Simulation summary

With r2SCAN+rVV10, we obtain for HfTi2N2 (space group Immm) a net moment per formula unit of 0.00 μB.